orthorhombic Mg$_3$SeS$_2$ in Immm, #71, Tm$_\text{Mg}$, 4i site, fractional coordinates 0, 0, 0.33, growth regime where this defect forms most readily
functional: r2SCAN with HSE06 band edges
remark: further charges may be stable
E$_{form}$ at the VBM (q = +1): -2.30 eV
E$_{form}$ at the VBM (q = 0): 0.91 eV

monoclinic DyMoO$_4$Cl in C2/m, #12, O$_\text{i}$, at the chemical potential limit most favorable to the defect
functional: r2SCAN with HSE06 band edges
E$_{form}$ at the VBM (q = +2): 1.67 eV
E$_{form}$ at the VBM (q = +1): 2.21 eV
E$_{form}$ at the VBM (q = 0): 3.12 eV
E$_{form}$ at the VBM (q = -1): 5.50 eV
E$_{form}$ at the VBM (q = -2): 6.94 eV

monoclinic KSi$_2$P$_3$ in C2/c, #15, Cr$_\text{Si}$, 8f position, fractional coordinates 0.22, 0.44, 0.63, synthesis conditions most favouring the defect
functional: r2SCAN with HSE06 band edges
remark: further charges may be stable
E$_{form}$ at the VBM (q = +2): 0.94 eV
E$_{form}$ at the VBM (q = +1): 0.86 eV
E$_{form}$ at the VBM (q = 0): 1.51 eV
E$_{form}$ at the VBM (q = -1): 3.01 eV

monoclinic SrCuSbOSe$_2$ in P2$_1$/m, #11, vanadium substitutional on Cu, at the chemical potential limit most favorable to the defect
functional: r2SCAN with HSE06 band edges
remark: further charges may be stable
E$_{form}$ at the VBM (q = -2): 7.05 eV
E$_{form}$ at the VBM (q = -3): 8.88 eV
E$_{form}$ at the VBM (q = -4): 10.63 eV